Q: What does r2SCAN give for orthorhombic SrZn2 (Imma)?
A: The vibrational entropy S_vib at T = 50 K is 20.4 J/(mol K), the vibrational entropy S_vib at T = 100 K is 55.8 J/(mol K), the vibrational entropy S_vib at T = 200 K is 102.6 J/(mol K), the vibrational entropy S_vib at T = 298 K is 131.4 J/(mol K), the vibrational entropy S_vib at T = 600 K is 183.0 J/(mol K) and the vibrational entropy S_vib at T = 1000 K is 221.1 J/(mol K).

Q: What does r2SCAN+rVV10 give for tetragonal AgIn2AsSe2 (I-4m2)?
A: The vibrational entropy S_vib at T = 50 K is 52.2 J/(mol K), the vibrational entropy S_vib at T = 100 K is 112.2 J/(mol K), the vibrational entropy S_vib at T = 200 K is 199.2 J/(mol K), the vibrational entropy S_vib at T = 298 K is 255.0 J/(mol K), the vibrational entropy S_vib at T = 600 K is 357.6 J/(mol K) and the vibrational entropy S_vib at T = 1000 K is 433.2 J/(mol K).

Q: What does r2SCAN+rVV10 give for trigonal BaCa2Se3 (P-3m1)?
A: The vibrational entropy S_vib at T = 50 K is 26.4 J/(mol K), the vibrational entropy S_vib at T = 100 K is 85.2 J/(mol K), the vibrational entropy S_vib at T = 200 K is 172.8 J/(mol K), the vibrational entropy S_vib at T = 298 K is 229.2 J/(mol K), the vibrational entropy S_vib at T = 600 K is 331.2 J/(mol K) and the vibrational entropy S_vib at T = 1000 K is 407.4 J/(mol K).

Task: estimate the r2SCAN+rVV10 result for monoclinic Ba5TeS4 (C2/m).
Answer: vibrational entropy S_vib at T = 50 K 63 J/(mol K), vibrational entropy S_vib at T = 100 K 170 J/(mol K), vibrational entropy S_vib at T = 200 K 319 J/(mol K), vibrational entropy S_vib at T = 298 K 414 J/(mol K), vibrational entropy S_vib at T = 600 K 585 J/(mol K) and vibrational entropy S_vib at T = 1000 K 712 J/(mol K)

Q: What does r2SCAN give for monoclinic SrCa5S6 (C2/m)?
A: The vibrational entropy S_vib at T = 50 K is 19 J/(mol K), the vibrational entropy S_vib at T = 100 K is 92 J/(mol K), the vibrational entropy S_vib at T = 200 K is 241 J/(mol K), the vibrational entropy S_vib at T = 298 K is 348 J/(mol K), the vibrational entropy S_vib at T = 600 K is 548 J/(mol K) and the vibrational entropy S_vib at T = 1000 K is 700 J/(mol K).

Q: What does r2SCAN+U give for rhombohedral Mg2FeRuO6 (R3)?
A: The vibrational entropy S_vib at T = 50 K is 4 J/(mol K), the vibrational entropy S_vib at T = 100 K is 24 J/(mol K), the vibrational entropy S_vib at T = 200 K is 91 J/(mol K), the vibrational entropy S_vib at T = 298 K is 156 J/(mol K), the vibrational entropy S_vib at T = 600 K is 303 J/(mol K) and the vibrational entropy S_vib at T = 1000 K is 424 J/(mol K).

Q: What does r2SCAN give for cubic NaLi2Sb (Fm-3m)?
A: The vibrational entropy S_vib at T = 50 K is 12.4 J/(mol K), the vibrational entropy S_vib at T = 100 K is 39.6 J/(mol K), the vibrational entropy S_vib at T = 200 K is 87.6 J/(mol K), the vibrational entropy S_vib at T = 298 K is 122.4 J/(mol K), the vibrational entropy S_vib at T = 600 K is 188.8 J/(mol K) and the vibrational entropy S_vib at T = 1000 K is 238.8 J/(mol K).

Q: What does r2SCAN give for Ba2LaTaO6 (R-3)?
A: The vibrational entropy S_vib at T = 50 K is 37 J/(mol K), the vibrational entropy S_vib at T = 100 K is 101 J/(mol K), the vibrational entropy S_vib at T = 200 K is 208 J/(mol K), the vibrational entropy S_vib at T = 298 K is 287 J/(mol K), the vibrational entropy S_vib at T = 600 K is 446 J/(mol K) and the vibrational entropy S_vib at T = 1000 K is 570 J/(mol K).

Q: What does r2SCAN give for tetragonal BaPb2BrF5 (P4/nmm)?
A: The vibrational entropy S_vib at T = 50 K is 53.1 J/(mol K), the vibrational entropy S_vib at T = 100 K is 131.4 J/(mol K), the vibrational entropy S_vib at T = 200 K is 250.2 J/(mol K), the vibrational entropy S_vib at T = 298 K is 331.2 J/(mol K), the vibrational entropy S_vib at T = 600 K is 482.4 J/(mol K) and the vibrational entropy S_vib at T = 1000 K is 595.8 J/(mol K).

Q: What does r2SCAN give for orthorhombic Sc3AsSe2 (Immm)?
A: The vibrational entropy S_vib at T = 50 K is 14.4 J/(mol K), the vibrational entropy S_vib at T = 100 K is 58.8 J/(mol K), the vibrational entropy S_vib at T = 200 K is 138.6 J/(mol K), the vibrational entropy S_vib at T = 298 K is 193.2 J/(mol K), the vibrational entropy S_vib at T = 600 K is 294.0 J/(mol K) and the vibrational entropy S_vib at T = 1000 K is 370.2 J/(mol K).

Task: estimate the r2SCAN result for elpasolite Rb2NaGaF6.
Answer: vibrational entropy S_vib at T = 50 K 27 J/(mol K), vibrational entropy S_vib at T = 100 K 91 J/(mol K), vibrational entropy S_vib at T = 200 K 203 J/(mol K), vibrational entropy S_vib at T = 298 K 286 J/(mol K), vibrational entropy S_vib at T = 600 K 449 J/(mol K) and vibrational entropy S_vib at T = 1000 K 574 J/(mol K)

Q: What does r2SCAN+rVV10 give for BiInS (C2/m)?
A: The vibrational entropy S_vib at T = 50 K is 27.3 J/(mol K), the vibrational entropy S_vib at T = 100 K is 57.3 J/(mol K), the vibrational entropy S_vib at T = 200 K is 99.9 J/(mol K), the vibrational entropy S_vib at T = 298 K is 127.5 J/(mol K), the vibrational entropy S_vib at T = 600 K is 178.5 J/(mol K) and the vibrational entropy S_vib at T = 1000 K is 216.3 J/(mol K).

Q: What does r2SCAN+rVV10 give for monoclinic BaAg2GeSe2S2 (C2)?
A: The vibrational entropy S_vib at T = 50 K is 63.2 J/(mol K), the vibrational entropy S_vib at T = 100 K is 141.6 J/(mol K), the vibrational entropy S_vib at T = 200 K is 252.8 J/(mol K), the vibrational entropy S_vib at T = 298 K is 326.4 J/(mol K), the vibrational entropy S_vib at T = 600 K is 461.6 J/(mol K) and the vibrational entropy S_vib at T = 1000 K is 562.4 J/(mol K).

Q: What does r2SCAN+rVV10 give for BiCdO2Cl (P21/m)?
A: The vibrational entropy S_vib at T = 50 K is 21.5 J/(mol K), the vibrational entropy S_vib at T = 100 K is 56.5 J/(mol K), the vibrational entropy S_vib at T = 200 K is 112.5 J/(mol K), the vibrational entropy S_vib at T = 298 K is 153.5 J/(mol K), the vibrational entropy S_vib at T = 600 K is 234.0 J/(mol K) and the vibrational entropy S_vib at T = 1000 K is 296.0 J/(mol K).

Task: estimate the r2SCAN result for hexagonal K3Ta3Si2O13 (P-62m).
Answer: vibrational entropy S_vib at T = 50 K 34 J/(mol K), vibrational entropy S_vib at T = 100 K 122 J/(mol K), vibrational entropy S_vib at T = 200 K 296 J/(mol K), vibrational entropy S_vib at T = 298 K 439 J/(mol K), vibrational entropy S_vib at T = 600 K 743 J/(mol K) and vibrational entropy S_vib at T = 1000 K 993 J/(mol K)

Task: estimate the r2SCAN result for TiRuRhAl (F-43m).
Answer: vibrational entropy S_vib at T = 50 K 3.2 J/(mol K), vibrational entropy S_vib at T = 100 K 20.8 J/(mol K), vibrational entropy S_vib at T = 200 K 64.0 J/(mol K), vibrational entropy S_vib at T = 298 K 97.2 J/(mol K), vibrational entropy S_vib at T = 600 K 162.8 J/(mol K) and vibrational entropy S_vib at T = 1000 K 212.8 J/(mol K)

Q: What does r2SCAN give for PdSn4 (Ccce)?
A: The vibrational entropy S_vib at T = 50 K is 41.5 J/(mol K), the vibrational entropy S_vib at T = 100 K is 103.0 J/(mol K), the vibrational entropy S_vib at T = 200 K is 181.5 J/(mol K), the vibrational entropy S_vib at T = 298 K is 229.5 J/(mol K), the vibrational entropy S_vib at T = 600 K is 316.0 J/(mol K) and the vibrational entropy S_vib at T = 1000 K is 379.5 J/(mol K).

Q: What does r2SCAN give for Sm2ZrS5 (Pnma)?
A: The vibrational entropy S_vib at T = 50 K is 20.0 J/(mol K), the vibrational entropy S_vib at T = 100 K is 71.2 J/(mol K), the vibrational entropy S_vib at T = 200 K is 167.2 J/(mol K), the vibrational entropy S_vib at T = 298 K is 236.8 J/(mol K), the vibrational entropy S_vib at T = 600 K is 370.4 J/(mol K) and the vibrational entropy S_vib at T = 1000 K is 470.4 J/(mol K).

Task: estimate the r2SCAN result for AuSc3O6 (P-1).
Answer: vibrational entropy S_vib at T = 50 K 8 J/(mol K), vibrational entropy S_vib at T = 100 K 37 J/(mol K), vibrational entropy S_vib at T = 200 K 112 J/(mol K), vibrational entropy S_vib at T = 298 K 180 J/(mol K), vibrational entropy S_vib at T = 600 K 330 J/(mol K) and vibrational entropy S_vib at T = 1000 K 451 J/(mol K)

Task: estimate the r2SCAN result for cubic NbRhGe (F-43m).
Answer: vibrational entropy S_vib at T = 50 K 4.8 J/(mol K), vibrational entropy S_vib at T = 100 K 23.1 J/(mol K), vibrational entropy S_vib at T = 200 K 60.3 J/(mol K), vibrational entropy S_vib at T = 298 K 87.0 J/(mol K), vibrational entropy S_vib at T = 600 K 137.4 J/(mol K) and vibrational entropy S_vib at T = 1000 K 175.2 J/(mol K)

Task: estimate the r2SCAN+rVV10 result for monoclinic MgSiS3 (P21/m).
Answer: vibrational entropy S_vib at T = 50 K 9.5 J/(mol K), vibrational entropy S_vib at T = 100 K 34.0 J/(mol K), vibrational entropy S_vib at T = 200 K 83.5 J/(mol K), vibrational entropy S_vib at T = 298 K 122.5 J/(mol K), vibrational entropy S_vib at T = 600 K 202.0 J/(mol K) and vibrational entropy S_vib at T = 1000 K 264.0 J/(mol K)

Task: estimate the r2SCAN result for YAu2Si2 (I4/mmm).
Answer: vibrational entropy S_vib at T = 50 K 32.5 J/(mol K), vibrational entropy S_vib at T = 100 K 77.5 J/(mol K), vibrational entropy S_vib at T = 200 K 143.0 J/(mol K), vibrational entropy S_vib at T = 298 K 187.5 J/(mol K), vibrational entropy S_vib at T = 600 K 271.5 J/(mol K) and vibrational entropy S_vib at T = 1000 K 334.0 J/(mol K)

Q: What does r2SCAN+rVV10 give for monoclinic K2MgZn2Se4 (C2/m)?
A: The vibrational entropy S_vib at T = 50 K is 48.6 J/(mol K), the vibrational entropy S_vib at T = 100 K is 135.9 J/(mol K), the vibrational entropy S_vib at T = 200 K is 265.5 J/(mol K), the vibrational entropy S_vib at T = 298 K is 350.1 J/(mol K), the vibrational entropy S_vib at T = 600 K is 503.1 J/(mol K) and the vibrational entropy S_vib at T = 1000 K is 617.4 J/(mol K).

Task: estimate the r2SCAN result for trigonal BiB2O4(OH) (P31).
Answer: vibrational entropy S_vib at T = 50 K 13.5 J/(mol K), vibrational entropy S_vib at T = 100 K 36.9 J/(mol K), vibrational entropy S_vib at T = 200 K 82.8 J/(mol K), vibrational entropy S_vib at T = 298 K 125.1 J/(mol K), vibrational entropy S_vib at T = 600 K 232.2 J/(mol K) and vibrational entropy S_vib at T = 1000 K 330.3 J/(mol K)